Calculations on LiCu2AsS4 (I-42m, tetragonal) with r2SCAN yield a constant-volume heat capacity at 50 K of 47.2 J/(mol K), a constant-volume heat capacity at 100 K of 100.0 J/(mol K), a constant-volume heat capacity at 200 K of 158.4 J/(mol K), a constant-volume heat capacity at 298 K of 178.4 J/(mol K), a constant-volume heat capacity at 600 K of 193.6 J/(mol K) and a constant-volume heat capacity at 1000 K of 197.6 J/(mol K).